Simulation summary

Calculations on triclinic C16H20Co3N14O12 (P-1) with r²SCAN+rVV10 yield a G-modulus of 11.7 GPa, a Young's modulus of elasticity of 30.1 GPa, a lateral contraction ratio ν of 0.29, a density of 2.05 g/cm3, a K of 22.1 GPa and a universal anisotropy of 1.6. Calculations on rhombohedral La-Sc-Ag-In compound LaSc2Ag2In2 (R-3m) with r²SCAN yield a G-modulus of 32.9 GPa, a Young's modulus of elasticity of 84.0 GPa, a lateral contraction ratio ν of 0.27, a density of 6.59 g/cm3, a K of 60.5 GPa and a universal anisotropy of 1.9.